First-principles data

| Formula | Symmetry | Method | Remark | Result |
|---|---|---|---|---|
| P4Te3 | R-3m | optB88-vdW | - | unit cell volume (hexagonal axes, 21 atoms) 508.0 Å³; volume per atom 24.19 Å³ |
| CoRu2Ni3Si6 | P4mm | r²SCAN | - | cell volume V (Z = 1) 142.7 Å³ |
| BaTiS3 | P4mm | GGA-PBEsol | - | unit cell volume 108.7 Å³; number of formula units Z 1 |
| Ag2P2O5F2 | C2/c | r2SCAN+rVV10 | - | volume of the unit cell 574.6 Å³; number of atoms in the cell 44 |
| Ho3As5O12 | R3 | HSE | - | cell volume V (hexagonal axes, Z = 6) 1750 Å³; volume per atom 14.58 Å³ |
| phosphammite ((NH4)2HPO4) | - | r2SCAN+rVV10 | - | conventional cell volume (Z = 4) 516.5 Å³ |
| cubic perovskite PbSnO3 | - | CHGNet 0.3.0 (machine-learned potential) | - | volume of the unit cell (Z = 1) 70.27 Å³ |
| Zr2ZnSi | P21/m | r²SCAN | - | unit cell volume 147.4 Å³; number of formula units Z 2 |
| CsBeP | P-6m2 | PET-MAD-S 1.6 (machine-learned potential) | - | unit cell volume 72.21 Å³; number of formula units Z 1; volume per atom 24.07 Å³ |
| Ba6PoO8 | Fm-3m | r²SCAN | - | cell volume (Z = 4) 1292 Å³; volume per atom 21.54 Å³ |
| TaSi | P-6m2 | vdW-DF | - | unit cell volume (Z = 1) 33.28 Å³ |
| Sr2AuAs | R-3m | GGA-PBEsol | - | cell volume (hexagonal axes, 12 atoms) 369.1 Å³; volume per atom 30.76 Å³ |
| BaPd2O4 | I41/a | r²SCAN | - | volume of the unit cell 408.5 Å³; number of atoms in the cell 28 |
| MgVF6 | Fm-3m | r²SCAN | - | unit cell volume 441.6 Å³; number of atoms in the cell 32 |
| hawleyite (CdS) | - | r2SCAN+rVV10 | - | conventional cell volume (8 atoms) 201.1 Å³ |
| SrCuZn2Ga | Imm2 | PET-MAD-S 1.6 (machine-learned potential) | - | unit-cell volume (Z = 2) 193.1 Å³; volume per atom 19.31 Å³ |
| NiVF6 | R-3 | r2SCAN+rVV10 | not the ground state | volume of the unit cell (hexagonal axes, Z = 3) 272.7 Å³ |
| Na5Co2S4Br | I4mm | r²SCAN | - | unit cell volume (24 atoms) 512.9 Å³ |
| Ag4SnTe4 | I-42m | GGA-PBEsol | - | cell volume V 511.4 Å³; number of formula units Z 2; volume per atom 28.41 Å³ |
| RuCo3Si8 | Cmmm | GGA-PBEsol | - | conventional cell volume 313.7 Å³; number of atoms in the cell 24; volume per atom 13.07 Å³ |
| CoAl | P-6m2 | GGA-PBEsol | - | volume of the conventional unit cell 23.95 Å³; number of formula units Z 1; volume per atom 11.97 Å³ |
| wurtzite CdO | - | r²SCAN | - | unit cell volume 64.99 Å³; number of atoms in the cell 4 |
| Gd2W3O12 | Pbcn | r²SCAN | - | unit cell volume 1485 Å³; number of formula units Z 4 |
| Ca2Ir4InSi3 | P-4m2 | SevenNet-l3i5 (machine-learned potential) | - | cell volume V (10 atoms) 181.7 Å³ |